Computed values

According to DFT-PBEsol, RbKMn2F6 (space group I-42m) (remark: not the ground state) has a cell volume V of 297.0 Å³ and a number of formula units Z of 2. According to DFT-PBEsol, HfNbTiN3 (hafnium niobium titanium nitride) (space group #149) has a volume of the conventional unit cell (Z = 2) of 129.2 Å³. According to DFT-r2SCAN, Sr2Ir3Rh intermetallic (space group #166) has a volume of the unit cell (hexagonal axes) of 343.4 Å³ and a number of formula units Z of 3. According to DFT-r2SCAN, CaLaGaAl intermetallic (space group #216) has a conventional cell volume (Z = 4) of 419.8 Å³. At the DFT-r2SCAN level, Ta3InC (tantalum indium carbide) (space group #63) shows a unit cell volume of 320.7 Å³ and a number of formula units Z of 4. At the PET-OMat-S (machine-learned potential) level, Al2B2N3P (space group #8) shows a cell volume V (Z = 2) of 176.2 Å³. According to DFT-r2SCAN, V2Au3 intermetallic (space group #129) has a unit cell volume (Z = 2) of 164.4 Å³. At the MACE-MPA-0 (machine-learned potential) level, Sn3ZnS4 (tin zinc sulfide) (space group #156) shows a conventional cell volume (Z = 1) of 254.9 Å³. According to DFT-r2SCAN, Y12Cu5In intermetallic (space group #71) has a unit cell volume (Z = 2) of 935.6 Å³. At the r2SCAN+rVV10 level, Nd4RuAl (space group F-43m) shows a unit cell volume of 2616 Å³ and a number of formula units Z of 16. According to DFT-r2SCAN, Lu3InGe4O14 (space group #166) has a unit-cell volume (hexagonal axes) of 706.2 Å³ and a number of atoms in the cell of 66. At the PET-OMat-S (machine-learned potential) level, Ga3AlNAs3 (space group Pmm2) shows a unit cell volume of 158.2 Å³ and a number of atoms in the cell of 8.